According to r2SCAN meta-GGA, the strontium lanthanum copper oxide Sr2LaCu4O8 (Cmmm) has a N(EF) of 0.15 per eV per atom.

According to r2SCAN meta-GGA, the zinc tin tungsten oxide ZnSnWO6 (P-31c) has a bulk modulus −V(∂P/∂V) of 200 GPa.